First-principles data

BaMnWO6 [P312]; r²SCAN+U; elastic constant (C11): 217 GPa; elastic constant (C12): 100 GPa; elastic constant (C13): 58.1 GPa; elastic constant (C33): 118 GPa; elastic constant (C44): 34.9 GPa; elastic constant (C15): -18.0 GPa
La6Mg5Bi [Cmmm]; DFT-r2SCAN; elastic constant (C11): 75.3 GPa; elastic constant (C12): 6.4 GPa; elastic constant (C13): 33.7 GPa; elastic constant (C22): 74.4 GPa; elastic constant (C23): 30.0 GPa; elastic constant (C33): 47.7 GPa
ZnHPO4·H2O [P-1]; r²SCAN+rVV10; elastic constant (C45): -8.7 GPa; elastic constant (C46): 1.5 GPa; elastic constant (C56): -1.9 GPa
V3AlB4 [Pmmm]; DFT-r2SCAN; elastic constant (C11): 564 GPa; elastic constant (C12): 107 GPa; elastic constant (C13): 101 GPa; elastic constant (C22): 429 GPa; elastic constant (C23): 129 GPa; elastic constant (C33): 438 GPa